Computed values

[r2SCAN+rVV10] UAc2Na3Te6 in C2/m: energy above hull = 6 meV/atom, cohesive energy = 4.16 eV/atom, density = 6.00 g/cm³, formation energy with spin-orbit coupling = -1.463 eV/atom
[r2SCAN+U] Mn3Sr4O10 in I4/mmm: energy above hull = 20 meV/atom, density = 5.62 g/cm³
[DFT (r2SCAN)] Nb2O3 in R-3: energy above hull = 0.0 meV/atom, cohesive energy = 6.86 eV/atom, density = 5.69 g/cm³
[DFT (r2SCAN)] Sr2GeO4 in P2_1/c: energy above hull = 0.0 meV/atom, cohesive energy = 5.44 eV/atom, density = 4.96 g/cm³
[DFT (r2SCAN)] MnMgLa2Se5 in Cmc2_1: energy above hull = 20 meV/atom, cohesive energy = 4.65 eV/atom, density = 5.60 g/cm³
[r2SCAN+rVV10] GdHBrCl in P-6m2: energy above hull = 1 meV/atom, cohesive energy = 4.26 eV/atom, density = 5.34 g/cm³
[DFT (r2SCAN)] MoO3 in P6/mmm: energy above hull = 111 meV/atom, cohesive energy = 5.50 eV/atom, density = 4.02 g/cm³; vs measured: MoO3 (Pnma): density 4.696 g/cm³ (299 K); MoO3 (rhombic, Pnma): cohesive energy 5.5367 eV per atom (0 K)
[r2SCAN+rVV10] Rb6GeBr8 in R-3: energy above hull = 33 meV/atom, cohesive energy = 3.08 eV/atom, density = 3.69 g/cm³